First-principles data

At the r²SCAN level, tetragonal Ba$_{2}$HfPbO$_{6}$ (No. 123) shows a cell volume of 151.2 Å³ and a number of formula units Z of 1.